Sc3Ni2Zn [P4/mmm]
functional: r²SCAN
Fermi-level density of states: 0.61 per eV per atom

Tl4SnSe4 [#14]
functional: r²SCAN+rVV10
energy separation between the two highest valence bands: 0.00 eV

Ca6Mg5Ag [#65]
functional: r²SCAN
ρλ along the worst axis: 16.1 ×10⁻¹⁶ Ω m²

Na2BaSnCl6 [#146]
functional: PBEsol
lowest zone-center optical phonon frequency (negative if imaginary): 59.28 1/cm
relative permittivity εr (electronic contribution, averaged over directions): 3.190
n∞ (orientational average): 1.786
linear birefringence (e-ray index minus o-ray index): -0.021

ScCo2 [#194]
functional: r²SCAN
μ_Sc: -0.39 Bohr magnetons

CsHgAuSe2 [#67]
functional: r²SCAN+rVV10
calculated direct band gap with SOC: 1.73 eV

NaPbMgCl6 [#163]
functional: HSE06
maximum absolute site-projected moment within Pb spheres: 0.20 Bohr magnetons
maximum absolute site-projected moment within Cl spheres: 0.11 Bohr magnetons

Cs2NaCrH6 [#164]
functional: r²SCAN
electron density-of-states effective mass: 2.0 m_e
Nc at 300 K: 7.1e+19 per cm³
spacing of the two lowest conduction bands in the spin channel of the CBM: 0.22 eV
valence band DOS mass: 31 m_e
hole effective density of states (Nv) at 300 K: 4.4e+21 per cm³
valence-band separation Ev1 − Ev2 within the VBM spin channel: 0.00 eV

rhombohedral Zn2GeO4
functional: r²SCAN
electron density-of-states effective mass: 0.31 m_e
Nc at 300 K: 4.2e+18 per cm³
energy separation to the next conduction band: 2.70 eV
mh: 5.5 m_e
valence band DOS mass: 8.4 m_e
hole effective density of states (Nv) at 300 K: 6.1e+20 per cm³

CaMg2 in contact with silicon (111)
functional: r²SCAN
interface energy: 0.06 J m⁻²

WFeRhPt [#119]
functional: r²SCAN
absolute local spin moment on W including SOC: 0.35 Bohr magnetons
absolute local spin moment on Fe including SOC: 2.94 Bohr magnetons
absolute local spin moment on Rh including SOC: 0.15 Bohr magnetons
total spin moment (SOC included): 2.61 μB per formula unit

antiperovskite Sr3SnO [Pm-3m], at 600 K
functional: r²SCAN+rVV10
cubic anharmonicity of the forces at classical thermal amplitudes as a percentage of the harmonic term: 20
% of heat-carrying phonon scattering from 4ph processes: 20
percent of lattice heat conduction due to interband phonon tunneling: 10